According to r2SCAN with spin–orbit coupling, LaAuO (P4/nmm) (remark: The undoped crystal's own electrons and holes change the coefficient by 10 μV/K or more up to 10¹⁹ per cm³ at 600 K and up to 10²⁰ at 900 K, and the second set's often at heavier doping and lower temperature too. Those values, of which some even have their sign reversed, hang on the gap, and on giving electrons and holes the same relaxation time. r2SCAN usually makes a gap too narrow. HSE06 gives these bands a gap of 0.34 eV) has an undoped a-axis Seebeck coefficient at 300 K of -778 μV K⁻¹, an undoped a-axis Seebeck coefficient at 600 K of -419 μV K⁻¹, an undoped a-axis Seebeck coefficient at 900 K of -272 μV K⁻¹, an intrinsic Scc(300 K) of 889 μV K⁻¹, an intrinsic Scc(600 K) of 529 μV K⁻¹ and an intrinsic Scc(900 K) of 408 μV K⁻¹.
According to DFT-r2SCAN, FeVO4 (Cmcm) has a theoretical energy band gap of 1.71 eV. As measured, FeVO4 (phase I, P-1) has a band gap of 2.1 eV.